DFT results

- OsPr$_{3}$I$_{3}$ (P2$_{1}$/m): r2SCAN+rVV10 cell volume (14 atoms) 497.0 Å³
- GaIn$_{3}$AsSb$_{3}$ (R3m): PET-OMat-S (machine-learned potential) unit cell volume (hexagonal axes) 796.6 Å³, number of formula units Z 3, volume per atom 33.19 Å³
- CrPoBr (P2$_{1}$/m): r2SCAN+rVV10 unit cell volume (6 atoms) 165.4 Å³
- Cr$_{3}$Sr$_{2}$O$_{3}$S$_{2}$ (Pbam): PBEsol volume of the conventional unit cell 295.2 Å³, number of atoms in the cell 20
- PbAgRb$_{2}$Cl$_{6}$ (P2$_{1}$/c): r2SCAN+rVV10 volume of the conventional unit cell 578.6 Å³, number of atoms in the cell 20
- SeO$_{2}$ (selenious anhydride) (Fdd2): HSE06 conventional cell volume (Z = 8) 345.8 Å³
- Al6PAs5 (Cm): PET-MAD-S 1.6 (machine-learned potential) unit cell volume (Z = 2) 540.3 Å³
- theta-triiron carbide: optB88-vdW conventional cell volume 150.7 Å³, number of formula units Z 4
- RuGdO$_{4}$ (C2/c): r²SCAN unit cell volume 294.7 Å³, number of atoms in the cell 24, volume per atom 12.28 Å³
- NiFe (Pm$\bar{3}$m): MACE-MPA-0 (machine-learned potential) volume of the unit cell (Z = 1) 23.49 Å³
- Se$_{3}$Te$_{2}$ (Cc): rev-vdW-DF2 unit cell volume 696.8 Å³, number of atoms in the cell 20
- IrSi3As3 (Cm): r2SCAN+rVV10 cell volume V 257.6 Å³, number of formula units Z 2
- VCuRb$_{2}$S$_{4}$ (Fddd): B3LYP cell volume (Z = 8) 1869 Å³, volume per atom 29.21 Å³
- CaB$_{6}$ (calcium boride) (Pm$\bar{3}$m): r²SCAN cell volume V (Z = 1) 70.77 Å³
- CaLaNiO4 (P4/mmm): r²SCAN cell volume (14 atoms) 171.4 Å³, volume per atom 12.24 Å³
- NaLi$_{2}$As (Fm$\bar{3}$m): PBEsol conventional cell volume 262.8 Å³, number of atoms in the cell 16
- V13Cr3 (Amm2): r²SCAN unit cell volume (Z = 2) 411.2 Å³, volume per atom 12.85 Å³
- Pt$_{3}$Ru$_{3}$U$_{2}$ (R$\bar{3}$m): r²SCAN volume of the unit cell (hexagonal axes, 24 atoms) 397.7 Å³, volume per atom 16.57 Å³
- Nb (columbium) (Fddd): optB88-vdW cell volume V (8 atoms) 147.0 Å³
- CuH (cuprous hydride) (P6$_{3}$mc): PBEsol unit-cell volume 31.17 Å³, number of atoms in the cell 4, volume per atom 7.793 Å³
- BiAuNiSn (P3m1): LDA conventional cell volume 80.05 Å³, number of atoms in the cell 4
- Ba$_{2}$LiO$_{6}$Br (Fm$\bar{3}$m): MACE-MPA-0 (machine-learned potential) volume of the unit cell (Z = 4) 543.4 Å³
- NiSi (nickel monosilicide) (P4/mmm): PBEsol unit cell volume (2 atoms) 22.05 Å³
- GaMn$_{2}$CrC (P4/mmm): r²SCAN unit cell volume (5 atoms) 60.75 Å³, volume per atom 12.15 Å³
- delta-tantalum(III) nitride (Fm$\bar{3}$m): PBEsol volume of the unit cell (8 atoms) 83.95 Å³
- Ta$_{2}$YLaO$_{8}$ (P2): vdW-DF-cx unit cell volume 155.1 Å³, number of atoms in the cell 12
- Na2AgCd5 (I4/mmm): r²SCAN volume of the unit cell 350.2 Å³, number of atoms in the cell 16
- PuY$_{3}$Ge$_{3}$ (R3c): r²SCAN cell volume V (hexagonal axes) 1050 Å³, number of formula units Z 6
- Ti(CO$_{3}$)$_{2}$ (titanium(IV) carbonate) (R$\bar{3}$): r2SCAN+rVV10 volume of the conventional unit cell (hexagonal axes) 298.6 Å³, number of formula units Z 3
- BiVO$_{4}$ (bismuth vanadium tetraoxide) (C2): r²SCAN volume of the unit cell 185.4 Å³, number of formula units Z 2
- SnZn$_{2}$GeO$_{6}$ (R3): PBE cell volume V (hexagonal axes) 324.1 Å³, number of formula units Z 3
- Ni$_{3}$Co$_{3}$Mn$_{4}$Si$_{2}$ (P$\bar{6}$m2): r²SCAN cell volume (Z = 1) 144.7 Å³, volume per atom 12.06 Å³